With HSE06 + spin-orbit coupling, we obtain for the junction between AlAs and AlP on a (001) AlAs0.9375P0.0625 substrate an electron barrier from the first layer into the second of -0.430 eV, a hole barrier from the first layer into the second of 0.338 eV, a calculated first layer's gap of 1.974 eV and a calculated second layer's gap of 1.882 eV. With HSE06 + spin-orbit coupling, we obtain for the junction between Si and SiGe (18.75% Ge) on a (001) Si substrate an electron barrier from the first layer into the second of 0.055 eV, a hole barrier from the first layer into the second of -0.197 eV, a calculated first layer's gap of 1.123 eV and a calculated second layer's gap of 0.980 eV.